Q: What does HISS give for tetragonal Ta2NbMo13 (space group P4/mmm, tetragonal)?
A: The cell volume (Z = 1) is 251.3 Å³.

Task: estimate the r2SCAN+U result for triclinic Fe5Nb2O12 (space group P1, triclinic).
Answer: conventional cell volume 211.7 Å³, number of atoms in the cell 19 and volume per atom 11.14 Å³